First-principles data

BaSn2O2(OH)2 (P21/m, No. 11) | r2SCAN+rVV10 | spontaneous polarisation 0.0 μC cm⁻²
nickel gallium chromium selenide NiGaCr4Se8 (F-43m, No. 216) | r²SCAN | largest local spin moment inside an integration sphere 2.89 μ_B
Ta-Mn-Co compound TaMnCo (Imma, No. 74) | r2SCAN + SOC | spin magnetisation 0.93 T
MgHf2ON2 (P4/nmm, No. 129) | r²SCAN | bulk elastic modulus 240 GPa
CdAl4As4Se(11-23) surface (R3m, No. 160) | r2SCAN+rVV10 (remark: may be polar) | surface energy 0.97 J m-2
chalcopyrite cadmium germanium phosphide | HSE06 + SOC | σa/τ (undoped, 900 K) 0.00010 ×10¹⁸ per Ω m s | intrinsic σ/τ along c at 900 K 0.00011 ×10¹⁸ per Ω m s
calcium tin fluoride CaSnF6 (Fm-3m, No. 225) | r2SCAN-L | ΔEf -3.16 eV/atom
Bi in place of Ge at the interface of NiGe(101) on Ge(111), 0.9×10¹⁴ per cm² | r²SCAN (remark: the reference site may not be converged; an idealized interface; this method failed its lab check) | ΔE_seg (bulk Ge → interface) -1.23 eV | segregation energy from bulk NiGe -1.10 eV
rubidium sodium manganese bromide Rb3Na3MnBr8 (R-3m, No. 166) | r2SCAN+U+rVV10 | computed VBM–CBM gap 3.87 eV
copper(I) tetrabromoaluminate (CuAlBr4) (P-42c, No. 112), interstitial Cu | r2SCAN+rVV10 with HSE06 band edges | (+/-) transition level above the valence band 2.64 eV | (+/-) transition level below the conduction band 1.34 eV
indium chromium zirconium sulfide In2CrZr2S6 (C2/m, No. 12) | r²SCAN | ΔEf -1.23 eV/atom
double perovskite Ba2YOsO6 | r²SCAN | elastic tensor component C11 311 GPa | elastic tensor component C12 74.2 GPa | elastic tensor component C44 67.7 GPa
MoTeSe (R3m, No. 160) | r2SCAN+rVV10 | vibrational free energy at 50 K 33 meV/atom | vibrational free energy at 100 K 29 meV/atom | vibrational free energy at 200 K 12 meV/atom | vibrational free energy at 298 K -16 meV/atom | vibrational free energy at 600 K -146 meV/atom | vibrational free energy at 1000 K -377 meV/atom
Rb2CmNb2O7 (Cmcm) | r²SCAN | DOS(EF) 0.079 per eV per atom
calcium zirconium nitride CaZr4N5 (Immm, No. 71) | r²SCAN | orbital-resolved DOS at EF for Ca 3d (eV⁻¹ per Ca atom) 0.12 | orbital-resolved DOS at EF for Zr 4d (eV⁻¹ per Zr atom) 0.48 | orbital-resolved DOS at EF for N 2p (eV⁻¹ per N atom) 0.094
Ga0.34In0.33Zn0.33O1.335 glass | r2SCAN+rVV10 (remark: a learned potential made the glass) | ⟨Z*⟩ of Ga 2.90 e | ⟨Z*⟩ of In 3.20 e | ⟨Z*⟩ of O -2.06 e | ⟨Z*⟩ of Zn 2.12 e